crystal, space group, system, method, remark, result
Cr1 Ra1 S2, P4/nmm, "(001) biaxial strain, ε = +3%", GGA-PBEsol, -, "energy relative to the unstrained cell 19.47 meV/atom; mean in-plane stress, positive in tension 4.120 GPa"
TlUF5, P21/c, -, HSE06, -, sizes of the largest moments within atomic spheres (U) 1.66 μB
F9 O6 Sb7, Aem2, -, r²SCAN+rVV10, -, mean Bader basin volume (Sb) 19.7 Å³; mean Bader basin volume (O) 15.2 Å³; mean Bader basin volume (F) 14.3 Å³
Ir1 P1 Se1, P2₁3, -, r²SCAN with spin–orbit coupling, -, r2SCAN gap with the coupling 1.69 eV
Mo1 Pt5 Zn4, P4/mmm, -, r²SCAN, -, bulk modulus 212 GPa
B1 Se1 Ta1, R3̄m, -, r²SCAN+rVV10, -, field gradient Vzz (Ta) -11.7 ×10²¹ V/m²; field gradient's asymmetry (Ta) 0.00; quadrupole coupling size (Ta) 899 MHz; highest NQR line (Ta) 193 MHz; field gradient Vzz (B) -0.46 ×10²¹ V/m²; field gradient's asymmetry (B) 0.00
Cu9 Ga2 Y1, I4₁/amd, -, r²SCAN, -, resistivity times mean free path along worst axis 13.9 ×10⁻¹⁶ Ω m²
Al1 Hf2 Zr3, Pmc2₁, -, r²SCAN, -, width of hyperbolic range 0.00 eV; mean interband ε2 from 800 to 2500 nm 46
HfRhP, Pnma, -, PET-OMat-S (machine-learned potential), without LO-TO splitting, highest zone-center phonon 363 cm⁻¹
Li1 Mg1 Mo1 Ni1 O4, I4̄m2, -, r²SCAN+U, -, shear modulus 104 GPa; Young's modulus 260 GPa
Ca1 Ra4 Se5, R3̄m, -, r²SCAN+rVV10, -, mean Bader charge (Ra) 1.46 e; mean Bader charge (Ca) 1.53 e; mean Bader charge (Se) -1.48 e
Al1 Pd1 Yb1 (100) surface, Pnma, "top layer Yb, then Al", r²SCAN, -, tensile surface stress averaged over directions 1.4 N/m
Hf(SO₄)₂·4H₂O, Fddd, -, r²SCAN+rVV10, -, electron mass within layers 4.2 m_e; electron density of states mass 8.0 m_e; effective density of conduction states at 300 K 5.7e+20 per cm³; distance to the next conduction band 0.00 eV; hole mass 6.3 m_e; hole mass within layers 6.6 m_e
Ba1 F1 Se2 Y1, P4/mmm, -, r²SCAN+D3(BJ), -, lowest optical phonon at the zone centre (negative if imaginary) 46.25 cm⁻¹; mean electronic relative permittivity 5.056; long-wavelength refractive index (mean over directions) 2.249; birefringence (extraordinary less ordinary index) -0.318
Cu1 Mg1 Sc1 Se3, P2₁/m, -, r²SCAN, -, elastic constant (C11) 100 GPa; elastic constant (C12) 30.3 GPa; elastic constant (C13) 39.7 GPa; elastic constant (C22) 144 GPa; elastic constant (C23) 33.9 GPa; elastic constant (C33) 106 GPa
Be1 C1 N2, I4̄m2, uniaxial strain ∥ [001]: -1%, PET-OMat-S (machine-learned potential), -, "energy relative to the unstrained cell 1.244 meV/atom; uniaxial stress, positive in tension -3.929 GPa"
In1 La2 O6 Sc1, P2₁/c, p-type carriers, HSE06 with spin–orbit coupling, -, Seebeck coefficient at 600 K (doping 1e+18 per cm³) 678 μV/K; Seebeck coefficient at 600 K (doping 1e+19 per cm³) 481 μV/K; Seebeck coefficient at 600 K (doping 1e+20 per cm³) 292 μV/K; Seebeck coefficient at 600 K (doping 1e+21 per cm³) 146 μV/K
Pt3 Rb2 S4, Fmmm, conduction-band electrons, r²SCAN with spin–orbit coupling, -, highest power factor over relaxation time (300 K) 18 ×10¹⁰ W/(m K² s); highest power factor over relaxation time (600 K) 33 ×10¹⁰ W/(m K² s); highest power factor over relaxation time (900 K) 37 ×10¹⁰ W/(m K² s)
C₃H₆N₂O₄, P2₁/c, -, r²SCAN+rVV10, -, energy above hull 425 meV/atom; cohesive energy 4.28 eV/atom; density 1.71 g/cm³
SmZn2, Imma, -, r²SCAN, -, interband ε2 (3 eV) 9.4; interband ε2 (5 eV) 7.8
Ca4 In5, P6₃/mmc, -, r²SCAN, -, shear modulus 14.6 GPa; Young's modulus 38.6 GPa; Poisson ratio 0.32; density 4.52 g/cm³; hydrostatic bulk modulus 35.4 GPa; universal anisotropy index 1.4
As4 Hf4 Ir1 Rh3, P4̄3m, -, GGA-PBEsol, -, bulk modulus 171 GPa
In2 Se3, I4₁md, -, r²SCAN+rVV10 and r²SCAN, signs depend on the cell's orientation, piezoelectric strain coefficient (d15) -11.2 pC/N; piezoelectric strain coefficient (d31) -3.6 pC/N; piezoelectric strain coefficient (d33) 5.2 pC/N
In1 Si1 Te4 Tl1 Zn1, I222, uniaxial strain ∥ [100]: +1.5%, LDA, without LO-TO splitting, highest zone-center phonon 331 cm⁻¹
TlCoF3, P4/mmm, -, r²SCAN, -, density 7.675 g/cm³; mean distance to the nearest neighbour 2.220 Å; lattice constant a 4.091 Å; lattice constant c 4.141 Å; mean distance from the Tl site to its 12 nearest neighbours 2.905 Å
Bi1 In1 S2 Se1, P2₁/m, T = 300 K, r²SCAN+rVV10, -, median speed (heat carriers along the worst direction) 1.1 km/s; median lifetime (heat carriers along the worst direction) 30 ps
melt-quenched amorphous Zr-La-O (cation ratio Zr:La = 70:30), -, -, r²SCAN+rVV10, a learned potential made the glass, density 5.74 g/cm³
Be1 Ga2 Te2, I4₁/amd, -, r²SCAN+rVV10, -, density 5.24 g/cm³; energy above competing phases 61 meV/atom; cohesive energy 3.28 eV/atom
F6 Li1 Na1 Ru1, C2/c, -, r²SCAN, -, quadrupole coupling size (Li) 0.051 MHz; highest NQR line (Li) 0.026 MHz; field gradient Vzz (Ru) 22.8 ×10²¹ V/m²; field gradient's asymmetry (Ru) 0.36; quadrupole coupling size (Ru) 253 MHz; highest NQR line (Ru) 74.1 MHz
Li2 Mg1 Sn1 Te4, I4̄, -, GGA-PBEsol, -, volume 32.2 Å³ per atom
Al1 Ni1 Pt2, Cmmm, -, r²SCAN, -, mean Bader charge (Pt) -1.24 e; mean Bader charge (Ni) 0.32 e; mean Bader charge (Al) 2.16 e
Be1 Mg1 S2, I4̄2d, Mg vacancy, r²SCAN with HSE06 band edges, -, zero phonon line (electron capture at charge -1) 2.07 eV; relaxation energy (electron capture at charge -1) 0.55 eV; mean phonon energy (electron capture at charge -1) 52 meV; lower bound on the Huang Rhys factor (electron capture at charge -1) 10.5; classical barrier to nonradiative capture (electron capture at charge -1) 1.05 eV; emission peak if radiative (electron capture at charge -1) 1.52 eV